Simulation summary

* Ni₃NbP₃ [Amm2]: PET-MAD, harmonic, at constant volume, on a structure that the potential relaxed and DFT didn't harmonic heat capacity at 298 K by a learned potential 154.7 J/(mol K)
* Zn₂SrAs₂ [P3̄m1]: r²SCAN, harmonic high-to-low edge ratio of the lowest-lying vibrational band gap at the r2SCAN level (1 if no gap opens) 1, zero-point energy (r2SCAN) 25.6 meV per atom, vibrational entropy S_vib at 298 K (r2SCAN) 187.5 J/(mol K)
* FeCaSb₂ [P4/nmm], at 3 GPa: PBEsol+DMFT Sommerfeld parameter γ 10.512 mJ/(mol K²)
* Ti3Co2Ir3 [P-62m]: PBEsol+DMFT Sommerfeld parameter γ 18.496 mJ/(mol K²)
* In₆Ni₃Ce [Pmmn]: r²SCAN convex hull distance ΔE_hull 13 meV per atom, cohesive energy of the solid 3.58 eV atom⁻¹, electronic DOS g(E_F) 0.45 per eV per atom, γ_bare 10.5 mJ/(mol K²), density 8.38 g cm⁻³
* AlCdAsSe [R3m]: PBEsol lowest q = 0 optical phonon frequency ν_opt (minus sign if imaginary) 47.43 cm^-1, mean linear thermal expansivity at 300 K 4.595 ppm/K, Grüneisen parameter at 300 K 0.554, isobaric heat capacity C_p at T = 300 K 92.72 J/(mol K), S(298.15 K) 139.80 J/(mol K)
* Sr2Cu3GaAl4 [P-4m2]: r²SCAN convex hull distance ΔE_hull 98 meV per atom, cohesive energy of the solid 3.53 eV atom⁻¹, electronic DOS g(E_F) 0.42 per eV per atom, γ_bare 9.9 mJ/(mol K²), density 4.62 g cm⁻³
* Zn₄PtSc₅ [P4/mmm]: r²SCAN convex hull distance ΔE_hull 12 meV per atom, cohesive energy of the solid 3.77 eV atom⁻¹, electronic DOS g(E_F) 0.67 per eV per atom, γ_bare 15.7 mJ/(mol K²), density 6.18 g cm⁻³, E_form (SOC) -0.595 eV atom⁻¹
* AlBiO₃ [Pcca]: r²SCAN C_V,m at 50 K 19.0 J/(mol K), C_V,m at 100 K 41.0 J/(mol K), C_V,m at 200 K 74.0 J/(mol K), C_V,m at 298 K 93.0 J/(mol K), C_V,m at 600 K 114.5 J/(mol K), C_V,m at 1000 K 120.5 J/(mol K)
* SnGa₂Ag₆ [C2/c]: r²SCAN convex hull distance ΔE_hull 64 meV per atom, cohesive energy of the solid 2.85 eV atom⁻¹, electronic DOS g(E_F) 0.26 per eV per atom, γ_bare 5.49 mJ/(mol K²), density 9.10 g cm⁻³, E_form (SOC) 0.052 eV atom⁻¹
* Ga₂Rh₄Mg₅ [P1̄]: r²SCAN convex hull distance ΔE_hull 38 meV per atom, cohesive energy of the solid 3.82 eV atom⁻¹, electronic DOS g(E_F) 0.25 per eV per atom, γ_bare 6.4 mJ/(mol K²), density 6.31 g cm⁻³
* ZnRu₂La₂ [Immm]: PBEsol+DMFT Sommerfeld parameter γ 11.295 mJ/(mol K²)
* PuNi3-type Co₃Gd: r²SCAN convex hull distance ΔE_hull 0.0 meV per atom, cohesive energy of the solid 4.63 eV atom⁻¹, electronic DOS g(E_F) 0.78 per eV per atom, γ_bare 7.36 mJ/(mol K²), density 9.33 g cm⁻³; vs measured: density = 9.26 g/cm³
* InCe₃Na₄S₈ [R3̄m]: r²SCAN convex hull distance ΔE_hull 35 meV per atom, cohesive energy of the solid 4.45 eV atom⁻¹, electronic DOS g(E_F) 0.32 per eV per atom, γ_bare 12.0 mJ/(mol K²), density 3.83 g cm⁻³
* MnTiNbSe4 [P1]: r²SCAN convex hull distance ΔE_hull 53 meV per atom, cohesive energy of the solid 4.59 eV atom⁻¹, electronic DOS g(E_F) 0.13 per eV per atom, γ_bare 2.24 mJ/(mol K²), density 5.89 g cm⁻³
* InNiPtMg [F4̄3m], at 6 GPa: PBEsol+DMFT Sommerfeld parameter γ 5.428 mJ/(mol K²)
* Cu₉In₄ with Zn substituted for 8 of the 16 In atoms: r²SCAN (remark: it fails the test of stability) reaction volume change ΔV/V_0 (elements → compound) -5.80 %, formation enthalpy ΔH_f -0.0403 eV/atom, energy above competing phases 0.012 eV/atom
* Ni₂GeS₄ [Fd3̄m]: PBEsol+DMFT Sommerfeld parameter γ 26.159 mJ/(mol K²)
* Co₅Cr [Amm2]: r²SCAN convex hull distance ΔE_hull 166 meV per atom, cohesive energy of the solid 4.35 eV atom⁻¹, electronic DOS g(E_F) 0.86 per eV per atom, γ_bare 12.18 mJ/(mol K²), density 8.84 g cm⁻³
* CuMn₇P₁₂O₄₈ [P1]: r²SCAN+U convex hull distance ΔE_hull 108 meV per atom, electronic DOS g(E_F) 0.32 per eV per atom, γ_bare 52.4 mJ/(mol K²), density 3.41 g cm⁻³
* TiTaCN [Pmm2]: PBEsol+DMFT Sommerfeld parameter γ 8.256 mJ/(mol K²)
* BeCu₁₅B₁₆PSe₃₁ [P1]: a learned potential, harmonic, on a structure that the potential relaxed and DFT didn't MLIP ratio of the top to the bottom of the first phonon gap (1 if gapless) 1.06, E_ZP (ML potential) 52.2 meV per atom, harmonic lattice entropy at 298 K from ML force field phonons 1651 J/(mol K)
* Sc4GaS3 [I4/mmm]: r²SCAN convex hull distance ΔE_hull 23 meV per atom, cohesive energy of the solid 5.23 eV atom⁻¹, electronic DOS g(E_F) 0.25 per eV per atom, γ_bare 4.64 mJ/(mol K²), density 3.87 g cm⁻³
* Hf₂AgS₄ [Fd3̄m]: r²SCAN convex hull distance ΔE_hull 98 meV per atom, cohesive energy of the solid 5.36 eV atom⁻¹, electronic DOS g(E_F) 0.46 per eV per atom, γ_bare 7.56 mJ/(mol K²), density 6.54 g cm⁻³, E_form (SOC) -1.444 eV atom⁻¹